The Mössbauer hyperfine parameters of 99Ru in In1 Ru1 Sn2 (No. 63) was studied in r²SCAN, where its Ru IS vs. Ru metal equals -0.61 mm/s, its Ru quadrupole coupling constant equals -0.24 mm/s, its EFG Vzz (Ru) equals -3.08 ×10²¹ V/m² and its EFG asymmetry (Ru) equals 0.46. Within r²SCAN, the 99Ru Mössbauer spectrum of Ni3RuIr3 (P63/m) is found to have a Ru IS vs. Ru metal of -0.04 mm/s, a Ru quadrupole coupling constant of -0.11 mm/s, an EFG Vzz (Ru) of -1.37 ×10²¹ V/m² and an EFG asymmetry (Ru) of 0.00. The 99Ru Mössbauer spectrum of Nb4MoRu (P4/mmm) was studied in r²SCAN, where its Ru IS vs. Ru metal equals 0.00 mm/s, its Ru quadrupole coupling constant equals -0.41 mm/s, its EFG Vzz (Ru) equals -5.29 ×10²¹ V/m² and its EFG asymmetry (Ru) equals 0.00. The 99Ru Mössbauer spectrum of NiRuZnSn (F-43m) was studied in r²SCAN, where its Ru IS vs. Ru metal equals -0.64 mm/s and its Ru quadrupole coupling constant equals 0.00 mm/s.